First-principles data

r²SCAN predicts that GaCuSi$_2$As$_4$ (I-4) has a conventional cell volume (Z = 2) of 336.6 Å³.
r²SCAN gives TaNbMn2 (Fm-3m) a unit-cell volume of 226.6 Å³ and a number of atoms in the cell of 16.
AM05 predicts that Lu$_2$RbCsO$_4$ (P-6m2) has a unit cell volume (8 atoms) of 134.4 Å³.
HISS gives TlGa4AlP6 (P3m1) a unit-cell volume (12 atoms) of 252.5 Å³.